Computed values

1. Sc6SiS5 [C2/m, No. 12]: r2SCAN unit cell volume 437.0 Å³, number of formula units Z 2
2. Cs2Rb2Hf5O12 [P-3]: r2SCAN+rVV10 unit cell volume 338.1 Å³, number of atoms in the cell 21, volume per atom 16.10 Å³
3. WCuAl4 [P4/mmm, No. 123]: r2SCAN unit cell volume (Z = 1) 102.2 Å³
4. Sr2Cu(SeO3)2Cl2 [P2_1/c, No. 14]: r2SCAN+U cell volume (26 atoms) 423.5 Å³, volume per atom 16.29 Å³
5. Gd2B3C2 [Cmmm]: r2SCAN cell volume V (Z = 2) 174.4 Å³
6. ZrSc2Pt3Zn3 [Amm2, No. 38]: PET-OMAD-S (machine-learned potential) cell volume V (18 atoms) 303.6 Å³, volume per atom 16.87 Å³
7. Pt2SiGe3 [P3m1]: MS0 volume of the conventional unit cell (6 atoms) 126.0 Å³
8. TaMo2 [Fmmm, No. 69]: PET-MAD-S 1.6 (machine-learned potential) volume of the conventional unit cell 196.8 Å³, number of atoms in the cell 12